Simulation summary

When the 193Ir Mössbauer effect in tetragonal MgZr2Ir2 (space group P4/mbm, No. 127) is calculated with r²SCAN, the Ir isomer shift δ (vs. Ir metal) is 1.69 mm/s.
We ran r²SCAN on the 193Ir Mössbauer effect in monoclinic La6RhIr2 (space group C2/c, No. 15) and found that its Ir isomer shift δ (vs. Ir metal) is 3.72 mm/s.
We ran r²SCAN on the 193Ir Mössbauer spectrum of La2IrB10 (space group Pbam) and found that its Ir isomer shift δ (vs. Ir metal) is 0.80 mm/s.
We ran r²SCAN on the 193Ir Mössbauer effect in orthorhombic Ti3NiIr2InAl2 (space group Amm2, No. 38) and found that its Ir isomer shift δ (vs. Ir metal) is 1.31 mm/s.
When the 193Ir Mössbauer spectrum of MgIr4Ga3 (space group P4/mmm) is calculated with r²SCAN, the Ir isomer shift δ (vs. Ir metal) is -1.05 mm/s.